Calculated properties

[MACE-MPA-0 (machine-learned potential)] trigonal ditantalum silicide [P-3m1]: unit cell volume (3 atoms) = 50.73 Å³